| Compound | Space group | Case | Method | Minimum direct G0W0 band gap (HSE06 starting point) [eV] | G0W0 offset of the lowest direct gap above the band gap (HSE06 starting point) [eV] |
|---|---|---|---|---|---|
| KSrBi | P4/nmm | start: HSE06 | G0W0@HSE06 | 1.79 | 0.06 |